DFT results

HSE06 predicts that trigonal CsLiPtF6 (space group P312) has a calculated E_g^dir of 5.150 eV.